Calculated properties

Within r2SCAN, SrCo₂Zn₃ [#191] is found to have an energy above hull of 166 meV/atom, a cohesive energy of 2.61 eV/atom, a states at Fermi level of 0.33 per eV per atom, an unenhanced Sommerfeld coefficient of 4.68 mJ/(mol K²) and a density of 6.49 g/cm³.
Ag7CuI8 [F-43m] (element: Ag) was studied in r²SCAN+rVV10, harmonic, where its ratio of the lowest phonon gap's upper edge to its lower (1 if there is no gap) by r2SCAN equals 1.08, its zero-point energy by r2SCAN equals 14.8 meV per atom, its vibrational entropy at 298 K by r2SCAN equals 883 J/(mol K), its mean frequency of Ag's vibrations by r2SCAN equals 69 cm⁻¹, its mean force constant of Ag by r2SCAN equals 41 N/m and its root-mean-square displacement of Ag along one axis at 0 K by r2SCAN equals 0.0647 Å.
Within PBEsol+DMFT, TaTiRu2 [P4/mmm] is found to have an electronic heat capacity coefficient γ of 8.752 mJ/(mol K²).
Within r²SCAN+U, quasi-harmonic to first order, at constant pressure, with the electrons' part, if any, CuTi₂O₅ [#15] is found to have a heat capacity at constant pressure at 300 K by r2SCAN+U of 152.0 J/(mol K).
Within r2SCAN, Ta₂CuAu [#99] is found to have an energy above hull of 82 meV/atom, a cohesive energy of 5.83 eV/atom, a states at Fermi level of 0.66 per eV per atom, an unenhanced Sommerfeld coefficient of 6.28 mJ/(mol K²), a density of 15.94 g/cm³ and a formation energy with spin-orbit coupling of -0.041 eV/atom.
Sc₄Ni₂PtCu [#166] was studied in r2SCAN, where its energy above hull equals 9 meV/atom, its cohesive energy equals 5.02 eV/atom, its states at Fermi level equals 0.55 per eV per atom, its unenhanced Sommerfeld coefficient equals 10.48 mJ/(mol K²), its density equals 7.01 g/cm³ and its formation energy with spin-orbit coupling equals -0.641 eV/atom.
Within r²SCAN+rVV10, Rb4La3YS8 [R-3m] is found to have a vibrational entropy (50 K) of 75 J/(mol K), a vibrational entropy (100 K) of 218 J/(mol K), a vibrational entropy (200 K) of 438 J/(mol K), a vibrational entropy (298 K) of 586 J/(mol K), a vibrational entropy (600 K) of 858 J/(mol K) and a vibrational entropy (1000 K) of 1059 J/(mol K).
BaSb₂ [#11] was studied in r²SCAN+rVV10, where its energy above hull equals 0.0 meV/atom, its cohesive energy equals 3.51 eV/atom, its states at Fermi level equals 0.08 per eV per atom, its unenhanced Sommerfeld coefficient equals 0.57 mJ/(mol K²), its density equals 5.97 g/cm³ and its formation energy with spin-orbit coupling equals -0.907 eV/atom.
Sr₅Pb₃ [#140] was studied in r2SCAN, where its energy above hull equals 12 meV/atom, its cohesive energy equals 2.89 eV/atom, its states at Fermi level equals 0.23 per eV per atom, its unenhanced Sommerfeld coefficient equals 4.40 mJ/(mol K²), its density equals 5.62 g/cm³ and its formation energy with spin-orbit coupling equals -0.729 eV/atom.
Within r²SCAN+rVV10, MgHgCd₂Se₄ [#121] is found to have a vibrational entropy (50 K) of 71.2 J/(mol K), a vibrational entropy (100 K) of 149.6 J/(mol K), a vibrational entropy (200 K) of 263.2 J/(mol K), a vibrational entropy (298 K) of 337.6 J/(mol K), a vibrational entropy (600 K) of 473.6 J/(mol K) and a vibrational entropy (1000 K) of 575.2 J/(mol K).
Within PBEsol+DMFT, ordered NiGa₀.₅Al₀.₅ [#194] is found to have an electronic heat capacity coefficient γ of 2.476 mJ/(mol K²).
Within r2SCAN, KCu₄Sb₂ [#166] is found to have an energy above hull of 6 meV/atom, a cohesive energy of 3.24 eV/atom, a states at Fermi level of 0.24 per eV per atom, an unenhanced Sommerfeld coefficient of 3.99 mJ/(mol K²), a density of 6.17 g/cm³ and a formation energy with spin-orbit coupling of -0.166 eV/atom.
Within r2SCAN, Cu₆Zn₂Ge [#2] is found to have an energy above hull of 44 meV/atom, a cohesive energy of 3.38 eV/atom, a states at Fermi level of 0.26 per eV per atom, an unenhanced Sommerfeld coefficient of 5.49 mJ/(mol K²) and a density of 8.76 g/cm³.
Within r²SCAN+U, Ni3RhO6 [R-3] is found to have an energy above hull of 137 meV/atom, a states at Fermi level of 0.39 per eV per atom, an unenhanced Sommerfeld coefficient of 9.3 mJ/(mol K²) and a density of 6.10 g/cm³.
Fe2PtB2 [P4/mbm] (on the lattice of Fe2NiB2) was studied in PBEsol+DMFT, where its electronic heat capacity coefficient γ equals 20.155 mJ/(mol K²).
Within r²SCAN+rVV10, AgIn₅Se₄S₄ [#111] is found to have an isochoric heat capacity (50 K) of 130 J/(mol K), an isochoric heat capacity (100 K) of 227 J/(mol K), an isochoric heat capacity (200 K) of 305 J/(mol K), an isochoric heat capacity (298 K) of 328 J/(mol K), an isochoric heat capacity (600 K) of 343 J/(mol K) and an isochoric heat capacity (1000 K) of 347 J/(mol K).
Within r2SCAN, La₂AuGa₁₂ [#125] is found to have an energy above hull of 17 meV/atom, a cohesive energy of 3.46 eV/atom, a states at Fermi level of 0.27 per eV per atom, an unenhanced Sommerfeld coefficient of 9.6 mJ/(mol K²), a density of 7.20 g/cm³ and a formation energy with spin-orbit coupling of -0.438 eV/atom.
Within r²SCAN+rVV10, Yb₂ZnSe₄ [#227] is found to have an energy above hull of 95 meV/atom, a cohesive energy of 3.95 eV/atom, a states at Fermi level of 0.38 per eV per atom, an unenhanced Sommerfeld coefficient of 6.23 mJ/(mol K²), a density of 6.71 g/cm³ and a formation energy with spin-orbit coupling of -1.549 eV/atom.
Na2CaVO(PO4)2 [Pnma] was studied in r²SCAN+U, where its isochoric heat capacity (50 K) equals 33 J/(mol K), its isochoric heat capacity (100 K) equals 110 J/(mol K), its isochoric heat capacity (200 K) equals 206 J/(mol K), its isochoric heat capacity (298 K) equals 258 J/(mol K), its isochoric heat capacity (600 K) equals 330 J/(mol K) and its isochoric heat capacity (1000 K) equals 356 J/(mol K).
Ag₂Mn₂AlS₆ [#12] was studied in r2SCAN, where its vibrational entropy (50 K) equals 46 J/(mol K), its vibrational entropy (100 K) equals 121 J/(mol K), its vibrational entropy (200 K) equals 255 J/(mol K), its vibrational entropy (298 K) equals 351 J/(mol K), its vibrational entropy (600 K) equals 534 J/(mol K) and its vibrational entropy (1000 K) equals 672 J/(mol K).
CrMo₂Se₄S₂ [#7] was studied in r²SCAN+rVV10, where its isochoric heat capacity (50 K) equals 36.9 J/(mol K), its isochoric heat capacity (100 K) equals 108.0 J/(mol K), its isochoric heat capacity (200 K) equals 179.1 J/(mol K), its isochoric heat capacity (298 K) equals 201.6 J/(mol K), its isochoric heat capacity (600 K) equals 218.7 J/(mol K) and its isochoric heat capacity (1000 K) equals 222.3 J/(mol K).
Within r2SCAN, CoNiCu [#129] is found to have an energy above hull of 36 meV/atom, a cohesive energy of 4.41 eV/atom, a states at Fermi level of 0.65 per eV per atom, an unenhanced Sommerfeld coefficient of 4.59 mJ/(mol K²) and a density of 9.23 g/cm³.
Within r2SCAN, MoMn2SnN [P4/mmm] is found to have an energy above hull of 68 meV/atom, a cohesive energy of 4.27 eV/atom, a states at Fermi level of 0.54 per eV per atom, an unenhanced Sommerfeld coefficient of 6.40 mJ/(mol K²), a density of 8.20 g/cm³ and a formation energy with spin-orbit coupling of -0.237 eV/atom.
Ti5Al2C3 [R-3m] was studied in r2SCAN, where its energy above hull equals 0.0 meV/atom, its cohesive energy equals 6.19 eV/atom, its states at Fermi level equals 0.31 per eV per atom, its unenhanced Sommerfeld coefficient equals 7.4 mJ/(mol K²) and its density equals 4.16 g/cm³.